Simulation summary

vanadium platinum boride (VPtB) (Cmcm, orthorhombic) / r2SCAN / electrons per atom (filled shells, V 3d) 3.9 / band centre from the Fermi level (filled shells, V 3d) -2.86 eV / electrons per atom (filled shells, Pt 5d) 8.9 / band centre from the Fermi level (filled shells, Pt 5d) -3.78 eV / electrons per atom (filled shells, B 2p) 2.6 / band centre from the Fermi level (filled shells, B 2p) -5.41 eV
WTaSi₄C₆ (P3m1, trigonal) / SevenNet-0 (machine-learned potential) / bulk modulus 209 GPa